First-principles data

Compound  Symmetry  System  Functional  Remark  Result
langasite-type Sr3Al3TaSi2O14  -  -  r2SCAN  signs depend on the cell's orientation  nonlinear optical coefficient d11 -0.78 pm/V
Ca2LaZn6  P6/mmm  -  r2SCAN  -  smallest zinc–zinc separation d_min 2.51 Å; nearest-neighbour bond length d(Ca–Zn) 3.21 Å; nearest-neighbour bond length d(La–Zn) 3.24 Å
Ba3In2AsP3  Cm, #8  -  SevenNet-0 (machine-learned potential)  -  Voigt–Reuss–Hill shear modulus 9.89 GPa; Young's modulus E in the Hill approximation 26.23 GPa; maximum zone-centre phonon frequency ω_max of the modelled cell 267.1 cm⁻¹; mixing energy relative to Ba3In2As4 and Ba3In2P4 in the C2/m structure 19.00 meV per atom; Poisson's ratio (Hill) 0.326; polycrystalline longitudinal sound velocity 2.817 km/s
Hf7ZrO16  P-1  -  r2SCAN  without LO-TO splitting  highest-frequency Γ mode without LO–TO splitting 783 cm⁻¹
Ra3In2O5Br2  I4/mmm, #139  -  r2SCAN  -  In-site V_zz 5.51 ×10²¹ V/m²; asymmetry parameter η of the In EFG tensor 0.00; unsigned quadrupole coupling constant (QCC) of In 103 MHz; frequency of the uppermost In NQR line 17.1 MHz; Br-site V_zz 6.02 ×10²¹ V/m²; asymmetry parameter η of the Br EFG tensor 0.00
Mg2VF6  P42/mnm, #136  at 600 K  r²SCAN+U  -  intragrain lattice thermal conductivity along a for a grain size of 100 nm 5.1 W/m-K; lattice thermal conductivity along the b axis within a single 100 nm grain 5.1 W/m-K; lattice thermal conductivity κ_L of an individual 100 nm crystallite along the c axis 6.9 W/m-K
Sc5ZnGa4  P4/mmm, #123  -  r2SCAN  -  electronic DOS at the Fermi energy 0.47 per eV per atom
La4ZnSe2S  P2/m  -  r²SCAN+rVV10  -  wavelength of the dip in reflectivity 440 nm; reflectance at the dip minimum 17 %
Sb2F7  P21/m  holes  r²SCAN+SOC  -  thermopower at 600 K for a doping level of 1e+18 cm⁻³ 713 μV/K; thermopower at 600 K for a doping level of 1e+19 cm⁻³ 515 μV/K; thermopower at 600 K for a doping level of 1e+20 cm⁻³ 319 μV/K; thermopower at 600 K for a doping level of 1e+21 cm⁻³ 143 μV/K
In4AlP3Sb2  Imm2, #44  at 4 GPa  HSE06  -  theoretical electronic band gap 1.02 eV
ThRuGa2  P21/m, #11  -  r2SCAN  -  nearest-neighbour bond length d(Ru–Ga) 2.63 Å; nearest-neighbour bond length d(Th–Ru) 2.70 Å
Ca2MgBi2  Cmc21, #36  -  r²SCAN+rVV10  -  mean Bader basin volume V_Bader of Ca 16.1 Å^3; mean Bader basin volume V_Bader of Mg 8.2 Å^3; mean Bader basin volume V_Bader of Bi 57.3 Å^3
Nb6MoRh  I4/mmm  -  r2SCAN  -  nearest-neighbour bond length d(Nb–Mo) 2.79 Å; nearest-neighbour bond length d(Nb–Rh) 2.79 Å; smallest niobium–niobium separation d_min 2.82 Å
Al incorporated on Ga or In sites at the In0.25Ga0.75As/GaAs(001) heterojunction interface  -  1.56×10¹⁴ per cm²  r2SCAN  -  energy at the Ga site in bulk GaAs relative to the main interface site 0.03 eV; E(Ga site, 7th GaAs atomic layer) − E(main interface site) 0.03 eV; energy on the Ga site in the third GaAs atomic layer relative to the main interface site 0.03 eV; relative energy E_rel at the gallium site in the 1st atomic plane of GaAs (main interface site taken as zero) 0.02 eV; energy for In-site substitution in the second In0.25Ga0.75As atomic layer with respect to the main interfacial site 0.06 eV; energy for Ga-site substitution in the second In0.25Ga0.75As atomic layer with respect to the main interfacial site 0.00 eV
SrCaPd2As2  P-3m1  -  r2SCAN  -  ε_2 at 0.5 eV excluding the intraband (Drude) term 2.1; ε_2 at 0.75 eV excluding the intraband (Drude) term 8.4; ε_2 at 1 eV excluding the intraband (Drude) term 21; ε_2 at 1.25 eV excluding the intraband (Drude) term 4.1; ε_2 at 1.5 eV excluding the intraband (Drude) term 2.0; ε_2 at 2 eV excluding the intraband (Drude) term 9.7
LiHgVO4  P-421m, #113  -  r²SCAN+rVV10  -  ΔE_hull 15 meV per atom; cohesive energy per atom 4.62 eV atom⁻¹; density ρ 5.66 g/cc; E_form (SOC) -1.953 eV atom⁻¹
C17H15CdNO6  C2/c  H vacancy, site 8f at 0.14 0.41 0.91  r²SCAN+rVV10 with HSE06 band edges  -  unpaired electron count at charge +1 0.00; unpaired electron count at charge 0 1
TiNb4  I4/m, #87  -  vdW-DF3-opt2  -  mean density of states in a window of roughly ±0.2 eV centred on E_F 1.611 states/eV per atom
FeCo2Rh2  P4/m, #83  -  r2SCAN  -  magnetic moment per atom 1.77 μ_B/atom
Mg2Ir5CuB2  P4/mbm, #127  -  r2SCAN  -  ρλ along the worst axis 36.3 ×10⁻¹⁶ Ω m²
YCu2O4  C2/c, #15  -  DFT (HSE06)  -  bandgap of the HSE06 calculation used as input to G0W0 1.92 eV
Ba2Ni(PO4)2  P21/c, #14  -  HSE06  -  high-frequency dielectric constant 2.84; refractive index (RI) 1.68; birefringence Δn 0.022; sub-gap reflectivity R 0.065; electronic polarizability volume 17.2 Å³ per formula unit
K2NaAg3C6  C2/m, #12  -  PBEsol  -  electron effective mass m* 0.48 m_0
TiSn4O10  P42/mnm, #136  -  r2SCAN  -  magnetic moment per atom 0.00 μ_B/atom
Sc6Au5  Immm, #71  -  r2SCAN  -  DOS at the Fermi level (SOC included) 0.70 per eV per atom
La2Ir4SbAs3  P-4m2  -  r2SCAN  -  mean Bader basin volume V_Bader of La 20.5 Å^3; mean Bader basin volume V_Bader of Ir 21.2 Å^3; mean Bader basin volume V_Bader of Sb 18.2 Å^3; mean Bader basin volume V_Bader of As 16.8 Å^3
YMg3Hf12C4N12  Im-3m, #229  -  r2SCAN  -  smallest principal plasma frequency ħω_p 4.87 eV; second-highest principal plasma energy divided by the highest 1; solar absorption efficiency of a flat surface 51 %; light transmittance τ_v of a layer of thickness 200 nm under daylight illumination 8 %; localised surface plasmon Q factor (−ε_1/ε_2) for 555 nm light 0.00; reflectance at 555 nm 8 %
NaScIn2Br6  R3, #146  -  r²SCAN+rVV10  -  Na-site V_zz 0.23 ×10²¹ V/m²; asymmetry parameter η of the Na EFG tensor 0.00; unsigned quadrupole coupling constant (QCC) of Na 0.576 MHz; frequency of the uppermost Na NQR line 0.288 MHz; Sc-site V_zz 0.29 ×10²¹ V/m²; asymmetry parameter η of the Sc EFG tensor 0.00
RaLaFe2O5  P4/mmm, #123  -  r²SCAN+U  -  theoretical electronic band gap 0.00 eV
antimonselite (antimony selenide)  -  -  HSE06+SOC  -  Seebeck coefficient S_b of the undoped material at 900 K -556 μV/K; undoped c-axis Seebeck coefficient at 900 K 44 μV/K
NaZn5  P6/mmm  -  r2SCAN  -  real dielectric function ε_1(633 nm) -17; imaginary permittivity ε″ at 633 nm 12
Zn2Ta2VO8  C2/c, #15  -  r²SCAN+U  -  electron effective mass m* 3.30 m_0